Simulation summary

compound; symmetry; method; volume of the conventional unit cell [Å³]; number of formula units Z
Cd2ZnS3; P3m1; DFT-PBEsol; 137.3; 1